Calculated properties

Co2Pt, thin film exposing the (001) face, roughly 11 Å in thickness, outermost Co sites occupied by Rh
functional: PBEsol+DMFT
electronic heat capacity coefficient γ: 40.92 mJ/(mol K²)

CInNbTa (space group P-3m1, trigonal)
functional: PBEsol+DMFT
electronic heat capacity coefficient γ: 4.180 mJ/(mol K²)

Au4Ga2Sc3Zn2 (space group P-3m1, trigonal)
functional: r2SCAN meta-GGA
energy above hull: 59 meV/atom
cohesive energy: 3.76 eV/atom
states at Fermi level: 0.43 per eV per atom
unenhanced Sommerfeld coefficient: 11.2 mJ/(mol K²)
density: 9.64 g/cm³
formation energy with spin-orbit coupling: -0.656 eV/atom

CoCr (space group Pnma, orthorhombic)
functional: PBEsol+DMFT
electronic heat capacity coefficient γ: 6.728 mJ/(mol K²)